First-principles data

Compound  Space group  Case  Functional  ΔM$_{tot}$ of the cell on adding one He atom [μB]
P2 V1  C2/m, no. 12  He at an interstitial site  r2SCAN  0.00